crystal; symmetry; method; remark; magnetic moment [μB/formula unit]
CdPd; P4/mmm; r²SCAN+rVV10; -; 0.00
Mg2RbCsF6; Fm-3m; r²SCAN; -; 0.00
Mg2SiSe4; Pnma; HSE; -; 0.00
GdRuPO; P4/nmm; r²SCAN; -; 0.00
Bi2FeO5; P1; r²SCAN+U+rVV10; the magnetic order is undecided; 1.33
Cu4Ca3Ge4; Immm; GGA-PBEsol; -; 0.00
BaAg2VS4; I222; EV93; -; 1.01
ZrCo2Al; I4/mmm; GGA-PBEsol; another spin order may be lower; 0.98
C15 Co2Y; -; GGA-PBE; -; 1.87
TlKTe; P63/mmc; r²SCAN; -; 0.00
NiTb2Sb4; P-4m2; r²SCAN; 4f moments left out; 0.00
YbNa3At6; C2; r²SCAN+rVV10; -; 0.00
Zn3MgO4; I-42m; r²SCAN; -; 0.00
Y5Si3N9; Cmce; HSE; -; 0.00
In4Bi3S10; P-1; r²SCAN+rVV10; -; 0.00
BiMg2Ba6; P-62m; r²SCAN+rVV10; the magnetic order is undecided; 0.00
Mn3TeO6; R3; GGA-PBEsol; -; 5.02
InScSb2; P1; r²SCAN+rVV10; -; 0.00
RbPuS2O8; P2/c; r²SCAN+U; -; 0.00
AlZn2O2N; Cmc21; HSEsol; -; 0.00
Ag3LiTe2; P21; r²SCAN+rVV10; -; 0.00
ternary skutterudite Rh2Ge3S3; R-3; r²SCAN; -; 0.00
HgGd2O4; P-3m1; HSE; -; 0.00
Ag3LaCa; Cmcm; r²SCAN; -; 0.00